Simulation summary

Calculations on cubic ZnS (110) on Gd₂O₃ (110) with r2SCAN+rVV10 with HSE06 band edges (remark: 4f levels left out) yield a valence band step from Gd₂O₃ to ZnS of 1.58 eV and a conduction band step from Gd₂O₃ to ZnS of -0.41 eV.
With r2SCAN+rVV10 with HSE06 band edges, we obtain for P212121 KAs(001) on P-4m2 Ga2AsP(100) [zincblende (110)] a valence band step from Ga₂AsP to KAs of 1.13 eV and a conduction band step from Ga₂AsP to KAs of 0.71 eV.
Calculations on KAs (010) on As₂Se₃ (010) with r2SCAN+rVV10 with HSE06 band edges yield a valence band step from As₂Se₃ to KAs of 1.37 eV and a conduction band step from As₂Se₃ to KAs of 0.75 eV.
Calculations on I41/a CaZnF4(001) on Fm-3m Xe(111) with r2SCAN+rVV10 with HSE06 band edges yield a valence band step from Xe to CaZnF₄ of -2.44 eV and a conduction band step from Xe to CaZnF₄ of -1.59 eV.
Calculations on cubic CuI (110) on CuAlTe₂ (110) with r2SCAN+rVV10 with dielectric-dependent hybrid r2SCAN band edges (remark: not checked against measurements) yield a valence band step from CuAlTe₂ to CuI of -0.54 eV and a conduction band step from CuAlTe₂ to CuI of 0.17 eV.
With HSE06, we obtain for CdGeAs₂ (110) on ZnSnAs₂ (110) (remark: not checked against measurements) a valence band step from ZnSnAs₂ to CdGeAs₂ of -0.04 eV and a conduction band step from ZnSnAs₂ to CdGeAs₂ of -0.24 eV.
Calculations on LiO (0001) on Nb₂O₅ (100) with r2SCAN+rVV10 with HSE06 band edges yield a valence band step from Nb₂O₅ to LiO of 2.84 eV and a conduction band step from Nb₂O₅ to LiO of 3.10 eV.
With r2SCAN+rVV10 with HSE06 band edges, we obtain for Cs₂TeCl₆ (100) on MgSiN₂ (010) a valence band step from MgSiN₂ to Cs₂TeCl₆ of -0.27 eV and a conduction band step from MgSiN₂ to Cs₂TeCl₆ of -2.67 eV.
Calculations on YPtSb (110) on LaSeF (101̄2) with r2SCAN+rVV10 with HSE06 band edges yield a valence band step from LaSeF to YPtSb of 1.89 eV and a conduction band step from LaSeF to YPtSb of 0.09 eV.
Calculations on Ba₃Nb₂O₈ (0001) on Bi₂TeO₆ (110) with r2SCAN+rVV10 with HSE06 band edges yield a valence band step from Bi₂TeO₆ to Ba₃Nb₂O₈ of -0.09 eV and a conduction band step from Bi₂TeO₆ to Ba₃Nb₂O₈ of 3.14 eV.
With r2SCAN+rVV10 with HSE06 band edges, we obtain for WSe₂ (0001) on BaPdS₂ (010) a valence band step from BaPdS₂ to WSe₂ of -0.387 eV and a conduction band step from BaPdS₂ to WSe₂ of -0.173 eV.
With r2SCAN+rVV10 with HSE06 band edges, we obtain for CaNb₂O₄ (010) on MgNb₂O₆ (100) a valence band step from MgNb₂O₆ to CaNb₂O₄ of 4.78 eV and a conduction band step from MgNb₂O₆ to CaNb₂O₄ of 1.69 eV.